DFT results

HSEsol predicts that Sb16ScSi7Zn8 [I-4] has a cell volume V of 1746 Å³ and a number of formula units Z of 2.
r²SCAN gives Hf3N5Sc [P-1] a unit cell volume (Z = 2) of 229.5 Å³.